Calculated properties

sodium lithium uranium telluride (Na3LiU2Te6) (C2/m) | r²SCAN+rVV10 | computed band gap E_g: 0.35 eV
yttrium rhodium germanide (Y2RhGe2) (C2/m) | r²SCAN | stiffness coefficient c11: 175 GPa | stiffness coefficient c12: 70.2 GPa | stiffness coefficient c13: 59.5 GPa | stiffness coefficient c22: 184 GPa | stiffness coefficient c23: 69.2 GPa | stiffness coefficient c33: 166 GPa